Calculated properties

1. chromium tin ruthenium oxide (CrSnRuO6) in #102: r2SCAN+U elastic stiffness constant C11 260 GPa, elastic stiffness constant C12 204 GPa, elastic stiffness constant C13 156 GPa, elastic stiffness constant C33 457 GPa, elastic stiffness constant C44 110 GPa, elastic stiffness constant C66 212 GPa